When Al₄ScN₅ in #44 is calculated with N12, the volume of the unit cell is 216.3 Å³ and the number of formula units Z is 2.
When Ba₅Sb₃ in #193 is calculated with r²SCAN, the volume of the unit cell (16 atoms) is 694.2 Å³ and the volume per atom is 43.39 Å³.
We ran r2SCAN+SOC on AgLiAu₆ in #65 and found that its volume of the unit cell is 269.2 Å³ and its number of atoms in the cell is 16.
When YLa₃Si₄O₁₃ in #2 is calculated with r²SCAN, the volume of the unit cell (Z = 2) is 566.6 Å³.
When Ni2Au in P-3m1 is calculated with PBEsol, the volume of the unit cell is 38.84 Å³ and the number of atoms in the cell is 3.
When RbGdS₂ in #166 is calculated with PBEsol, the volume of the unit cell (hexagonal axes, 12 atoms) is 324.1 Å³ and the volume per atom is 27.01 Å³.
When zinc-blende InP in F-43m is calculated with LDA, the volume of the unit cell is 196.7 Å³ and the number of formula units Z is 4.
When rock-salt HfC is calculated with PET-OMAD-S (machine-learned potential), the volume of the unit cell (Z = 4) is 98.00 Å³.
We ran r2SCAN+rVV10 on Sn₂AuSe₄ in #9 and found that its volume of the unit cell (28 atoms) is 716.2 Å³.
We ran PBEsol on Ag₃Cu₃La₂Sr in #189 and found that its volume of the unit cell is 201.0 Å³ and its number of formula units Z is 1.
We ran r²SCAN on RuTa₅ in #12 and found that its volume of the unit cell (12 atoms) is 206.3 Å³.
When CBr₃F₃Ge in #12 is calculated with rVV10, the volume of the unit cell is 757.6 Å³ and the number of formula units Z is 4.
When ordered Ti₀.₅Hf₀.₅Mn₂ in #164 is calculated with PBEsol, the volume of the unit cell (12 atoms) is 154.1 Å³.
When Cu₂Lu₂Li₂P₃ in #164 is calculated with r²SCAN, the volume of the unit cell (Z = 1) is 139.7 Å³ and the volume per atom is 15.52 Å³.
We ran HSE06+D3 on Bi₃SbS₈ in #8 and found that its volume of the unit cell is 578.9 Å³ and its number of atoms in the cell is 24.
We ran r²SCAN on AlInAg₂Te₄ in #82 and found that its volume of the unit cell is 518.1 Å³ and its number of atoms in the cell is 16.
We ran PBEsol on Nb₂Sr₃O₈ in #166 and found that its volume of the unit cell (hexagonal axes, Z = 3) is 600.9 Å³.
When Al₂Ga₂La in #69 is calculated with PBEsol, the volume of the unit cell is 396.7 Å³, the number of atoms in the cell is 20 and the volume per atom is 19.84 Å³.
We ran PET-OMat-S (machine-learned potential) on SnMn₂W in #225 and found that its volume of the unit cell (16 atoms) is 226.6 Å³ and its volume per atom is 14.16 Å³.
We ran PBE on TaScBa₂O₆ in #123 and found that its volume of the unit cell is 143.2 Å³, its number of formula units Z is 1 and its volume per atom is 14.32 Å³.
We ran r²SCAN on Ga₂Cu₃Li in #164 and found that its volume of the unit cell is 76.32 Å³ and its number of formula units Z is 1.
When SrCa5Zn4Ga2 in P3m1 is calculated with MACE-MPA-0 (machine-learned potential), the volume of the unit cell is 310.1 Å³ and the number of atoms in the cell is 12.
We ran HSE06 on CaNbF7 in Imma and found that its volume of the unit cell (Z = 4) is 808.2 Å³.
We ran LDA on GaBaGeH in #156 and found that its volume of the unit cell (4 atoms) is 80.11 Å³.